[PBEsol] Ca₂TiPb₃O₁₀ (P1̄): mean Pb–neighbor distance (4 nearest neighbors) = 2.132 Å